compound	symmetry	theory	result
LiRuZnZr₃	I4/mmm	mBEEF	cell volume V 429.1 Å³; number of atoms in the cell 24
CrHf₆Pb₂	P-62m	OFR2	unit-cell volume 189.3 Å³; number of formula units Z 1
Rh2PdZn3	Cmmm	r2SCAN	cell volume V 161.5 Å³; number of atoms in the cell 12
AcIInO₆	P312	r2SCAN	volume of the conventional unit cell 140.4 Å³; number of atoms in the cell 9
caesium iodate	R3m	vdW-DF2	cell volume (hexagonal axes) 329.0 Å³; number of formula units Z 3
Cl₃HgRb	C2/m	r2SCAN+rVV10	unit cell volume (20 atoms) 584.6 Å³; volume per atom 29.23 Å³
B₅BeV₂	Cm	r2SCAN	unit cell volume 128.5 Å³; number of atoms in the cell 16
BiSF	P4/nmm	B3PW91	unit cell volume 107.7 Å³; number of atoms in the cell 6
SrY2O4	Fd-3m	BLYP	cell volume V (Z = 8) 980.4 Å³
Ti2Mg3Al3	Pmmm	PBEsol	unit-cell volume 138.5 Å³; number of atoms in the cell 8
NSnTi₃	Cmcm	N12	unit-cell volume 290.3 Å³; number of atoms in the cell 20; volume per atom 14.52 Å³
NSnZr₂	R3m	OFR2	unit cell volume (hexagonal axes) 204.2 Å³; number of atoms in the cell 12; volume per atom 17.02 Å³
AsAuO₂	R-3m	PET-OMAD-S (machine-learned potential)	cell volume (hexagonal axes, 12 atoms) 171.2 Å³
MnTaP2	P-3m1	PBE	conventional cell volume 57.89 Å³; number of atoms in the cell 4
Eu₃O₅Si	P6₃mc	r2SCAN	conventional cell volume (Z = 2) 278.1 Å³
BaAgAs	P63/mmc	HSEsol	cell volume V (6 atoms) 161.0 Å³
zirconium monosulfide	P4/nmm	vdW-DF3-opt1	volume of the unit cell 70.36 Å³; number of formula units Z 2; volume per atom 17.59 Å³
D03 trimanganese silicide	-	OFR2	volume of the conventional unit cell 174.6 Å³; number of atoms in the cell 16; volume per atom 10.91 Å³
LiGaSnF6	R3	r2SCAN	unit-cell volume (hexagonal axes) 364.8 Å³; number of atoms in the cell 27; volume per atom 13.51 Å³
eitelite C₂MgNa₂O₆	-	PBEsol	unit-cell volume (hexagonal axes, Z = 3) 344.8 Å³
Y3InC	Pm-3m	PBEsol	volume of the unit cell (Z = 1) 114.8 Å³
IrKS₂	P-3m1	TM	volume of the conventional unit cell 80.25 Å³; number of formula units Z 1
AgAuZr₂	Cmmm	PET-OMat-S (machine-learned potential)	cell volume V (8 atoms) 157.6 Å³
Ag₂CaZr₂	I4/mmm	r2SCAN	cell volume V 240.1 Å³; number of formula units Z 2